Calculations on Ba2SrS3 [P-3m1] with AM05 yield a hole mass (harmonic mean over directions) of 0.535 m_e, a shear modulus (Hill average) of 27.87 GPa, a Young's modulus (Hill average) of 69.62 GPa, an elastic constant C11 of 80.45 GPa and an elastic constant C12 of 25.05 GPa.

With DFT-r2SCAN, we obtain for Ti3B3N [Cmcm] an absorption of a small sphere in water (400 to 700 nm) of 15 μm²/μm³ and an absorption of a small sphere in water (700 to 1350 nm) of 5.8 μm²/μm³.

With r2SCAN+rVV10 with HSE06 band edges, we obtain for rhombohedral RbLaS2(0001)/silica(100) (P4_32_12) a valence offset (film less substrate) of 1.70 eV and a conduction offset (film less substrate) of -2.46 eV.

Calculations on CuCr2O7·2H2O [P2_1/c] with r2SCAN+U+rVV10 yield a mean spins with what they induce (Cu) of 1 μB.

Calculations on CaAgScF6 [P4_2nm] with DFT-r2SCAN yield a largest Pockels coefficient of 0.46 pm/V, a largest n3r of 1.66 pm/V and a largest n3r over the permittivity along the field of 0.26 pm/V.

Calculations on ZnNi9O10 [P-1] with r2SCAN+U yield a vibrational free energy (50 K) of 59 meV/atom, a vibrational free energy (100 K) of 58 meV/atom, a vibrational free energy (200 K) of 51 meV/atom, a vibrational free energy (298 K) of 35 meV/atom, a vibrational free energy (600 K) of -51 meV/atom and a vibrational free energy (1000 K) of -221 meV/atom.

With DFT-r2SCAN, we obtain for LuCu4Al8 [I4/mmm] a formation energy of -0.32 eV/atom.

Measurements on Ni2TaAl (Fm-3m) find a = 5.949 Å (Cu2MnAl type). With PBE+D3, we obtain for Heusler Ni2TaAl a lattice constant a of 5.924 Å.

Calculations on the (11-20) surface of AuScO2 [R-3m] (ending in AuScO2 over AuScO2) with DFT-r2SCAN yield an outer atoms move out from slab middle (O) of -0.06 Å, an outer atoms move out from slab middle (Sc) of -0.18 Å and an outer atoms move out from slab middle (Au) of -0.10 Å.

Calculations on Au5Al2 [C2/c] with DFT-PBEsol yield a density of states within about 0.4 eV of the Fermi level of 0.268 states/eV per atom.

With DFT-r2SCAN, we obtain for Ba2Pd4AgGa3 [P-4m2] a colour CIELAB (L*) of 80, a colour CIELAB (a*) of -2, a colour CIELAB (b*) of 13 and a colour CIELAB (C*) of 13.

Calculations on a F_O-Si_Sc pair in cubic scandium sesquioxide [Ia-3] with PBE0 yield a transition level above valence band (+2/0) of 5.08 eV and a transition level above valence band (0/-2) of 5.67 eV.

With DFT-r2SCAN, we obtain for Mg3Ag4Ga2 [C2/m] a wavelength (dip in reflectance) of 650 nm and a reflectance (dip in reflectance) of 66 %.

Calculations on SrB2O2(OH)4 [C2/c] with DFT-r2SCAN yield a distance to the next valence band of 0.00 eV.

Calculations on wolframite-type indium niobate (110)/chalcopyrite CuBS2(101), lattice match 2 with r2SCAN+rVV10 yield a work of separation of 0.903 J/m², a shortest distance across of 1.38 Å and an interface dipole of -1.21 eV.

Calculations on Zr4TiBi [C2/c] with DFT-r2SCAN yield a states at Fermi level with spin-orbit coupling of 1.01 per eV per atom.